## Au4MgSc2Ca (space group No. 166)
r²SCAN results
density of states at the Fermi energy: 0.54 per eV per atom